Simulation summary

Q: What does v2-sregTM give for Fe4Pt3Mn [Pmmm] (remark: another spin order may be lower)?
A: The magnetic moment is 16.37 μB per formula unit.

Task: estimate the r2SCAN meta-GGA result for BaSr2CoO5 [I4/mcm].
Answer: magnetic moment 0.00 μB per formula unit

Task: estimate the r2SCAN meta-GGA result for Co6GeSi [Pmmn].
Answer: magnetic moment 8.54 μB per formula unit

Q: What does r2SCAN meta-GGA give for Cr2O5 (dichromium pentoxide) [C2/c]?
A: The magnetic moment is 2.00 μB per formula unit.

Task: estimate the r2SCAN meta-GGA result for LaUN2 [R-3m].
Answer: magnetic moment 0.00 μB per formula unit

Task: estimate the r2SCAN meta-GGA result for K2AuP [Cmcm].
Answer: magnetic moment 0.00 μB per formula unit

Q: What does r2SCAN meta-GGA give for MoGeSi [P4/nmm]?
A: The magnetic moment is 0.00 μB per formula unit.

Task: estimate the r2SCAN meta-GGA result for PaAuGe [Pnma].
Answer: magnetic moment 0.00 μB per formula unit

Q: What does PBE+U give for Eu2Fe17C3 [R-3m] (remark: another spin order may be lower)?
A: The magnetic moment is 21.08 μB per formula unit.

Q: What does r²SCAN+rVV10 give for CsK3Si2As4 [Cm]?
A: The magnetic moment is 0.00 μB per formula unit.

Q: What does r2SCAN meta-GGA give for YZr2N3 [P4/nmm]?
A: The magnetic moment is 0.00 μB per formula unit.

Task: estimate the r²SCAN+rVV10 result for CuHg3GaTe5 [C222_1].
Answer: magnetic moment 0.00 μB per formula unit

Q: What does r2SCAN meta-GGA give for MnF4 (manganese tetrafluoride) [I4_1md]?
A: The magnetic moment is 3.0 μB per formula unit.

Q: What does r2SCAN meta-GGA give for NpMn2Si2 [I4/mmm] (remark: other calculations of this phase find no net moment)?
A: The magnetic moment is 8.86 μB per formula unit.

Task: estimate the r2SCAN meta-GGA result for Cu2CrO5 [C2/c].
Answer: magnetic moment 0.00 μB per formula unit

Q: What does DFT (PBEsol) give for L12 CrPd3 [Pm-3m] (remark: not the ground state)?
A: The magnetic moment is 2.52 μB per formula unit.

Q: What does r²SCAN+rVV10 give for beta-strontium bromide?
A: The magnetic moment is 0.00 μB per formula unit.

Task: estimate the DFT (PBE) result for PtNi2 [I4/mmm].
Answer: magnetic moment 1.66 μB per formula unit

Task: estimate the r2SCAN meta-GGA result for LiNbN2 [Pnma].
Answer: magnetic moment 0.00 μB per formula unit

Task: estimate the r2SCAN meta-GGA result for alpha-Na2PtO3 [C2/c].
Answer: magnetic moment 0.00 μB per formula unit

Q: What does r2SCAN meta-GGA give for ScTi5Zn7 [R3m] (remark: doubtful; another spin order may be lower)?
A: The magnetic moment is 3.73 μB per formula unit.

Task: estimate the r2SCAN meta-GGA result for NaAgSiF6 [P-31c].
Answer: magnetic moment 0.00 μB per formula unit

Task: estimate the r2SCAN meta-GGA result for KNi4As2 [R-3m].
Answer: magnetic moment 0.00 μB per formula unit

Q: What does r²SCAN+rVV10 give for Sn2Te5 [C2/m]?
A: The magnetic moment is 0.00 μB per formula unit.

Task: estimate the r²SCAN+rVV10 result for K6OS2 [P-62m].
Answer: magnetic moment 0.00 μB per formula unit

Task: estimate the DFT (PBEsol) result for corundum-type vanadium(III) oxide (remark: other calculations of this phase find no net moment).
Answer: magnetic moment 2.18 μB per formula unit

Task: estimate the r2SCAN meta-GGA result for V7Os [I4/mmm].
Answer: magnetic moment 0.00 μB per formula unit

Q: What does DFT (PBEsol) give for K2NaCrH6 [Fm-3m] (remark: other calculations of this phase find no net moment)?
A: The magnetic moment is 3.0 μB per formula unit.

Q: What does r²SCAN+rVV10 give for CaGa2Al [I4_1/amd]?
A: The magnetic moment is 0.00 μB per formula unit.

Task: estimate the HSE06+D3(BJ) result for NdOAt [P4/nmm] (remark: another spin order may be lower).
Answer: magnetic moment 3.0 μB per formula unit

Task: estimate the r2SCAN meta-GGA result for Sr2NF (strontium nitride fluoride) [Pnma].
Answer: magnetic moment 0.00 μB per formula unit

Task: estimate the DFT-LDA result for LaCu4P2 [R-3m].
Answer: magnetic moment 0.00 μB per formula unit